Crystal & Space group & Method & Elastic constant (C11) [GPa] & Elastic constant (C12) [GPa] & Elastic constant (C13) [GPa] & Elastic constant (C33) [GPa] & Elastic constant (C44) [GPa] & Elastic constant (C66) [GPa] \\
\hline
La6YAl & P4/mmm & DFT (r2SCAN) & 49.5 & 25.3 & 22.6 & 45.8 & 21.7 & 27.6 \\
Mg4Ag5In & P4/mmm & DFT (r2SCAN) & 85.3 & 63.3 & 63.5 & 92.3 & 45.9 & 49.4 \\